Calculated properties

crystal; space group; theory; result
O11Si4V2; P1, No. 1; r²SCAN+U; "unit cell volume 221.0 Å³; number of formula units Z 1"
AlFe; Pm-3m, No. 221; OFR2; unit cell volume (2 atoms) 22.98 Å³
Cs3Au2I; Immm; r²SCAN; "unit cell volume 624.5 Å³; number of atoms in the cell 12; volume per atom 52.04 Å³"
Ba2FeO5Y; P2_1/c, No. 14; r²SCAN+U; "unit cell volume 601.9 Å³; number of formula units Z 4"
BPd6Sc2; P4/mmm, No. 123; r²SCAN; unit cell volume (Z = 1) 136.0 Å³
Cd4ZnS4Te; I-4m2; Stillinger-Weber (force field); unit cell volume (20 atoms) 505.8 Å³
H2MgO2; R-3m, No. 166; r²SCAN+rVV10; "unit cell volume (hexagonal axes) 123.0 Å³; number of atoms in the cell 15"
N8Si3Zr3; C2, No. 5; PET-OMAD-S+D3(BJ) (machine-learned potential); "unit cell volume 322.4 Å³; number of atoms in the cell 28; volume per atom 11.51 Å³"